Computed values

Sn3Ca2O8 (C2/m) was studied in an optimally tuned hybrid (PBE-based), where its short-range HFX fraction αSR (tuned) equals 26.4 % and its mean-square spread of the Wannier orbital chosen for optimal tuning equals 0.97 Å². Within an optimally tuned hybrid (PBE-based), BaYCuSe3 (Cmcm) is found to have a short-range HFX fraction αSR (tuned) of 36.1 % and a mean-square spread of the Wannier orbital chosen for optimal tuning of 2.66 Å². rhombohedral In2O3 was studied in an optimally tuned hybrid (PBE-based), where its short-range HFX fraction αSR (tuned) equals 22.1 % and its mean-square spread of the Wannier orbital chosen for optimal tuning equals 1.27 Å². Within an optimally tuned hybrid (PBE-based), NbTi2La2CsO10 (P4mm) is found to have a short-range HFX fraction αSR (tuned) of 25.3 % and a mean-square spread of the Wannier orbital chosen for optimal tuning of 1.07 Å². Within an optimally tuned hybrid (PBE-based), chalcopyrite InAgS2 (I-42d) is found to have a short-range HFX fraction αSR (tuned) of 27.0 % and a mean-square spread of the Wannier orbital chosen for optimal tuning of 2.18 Å². Within an optimally tuned hybrid (PBE-based), zinc-blende CdTe (F-43m) is found to have a short-range HFX fraction αSR (tuned) of 32.0 % and a mean-square spread of the Wannier orbital chosen for optimal tuning of 3.55 Å². Within an optimally tuned hybrid (PBE-based), Ca2Nb2O7 (Fd-3m) is found to have a short-range HFX fraction αSR (tuned) of 31.5 % and a mean-square spread of the Wannier orbital chosen for optimal tuning of 1.16 Å².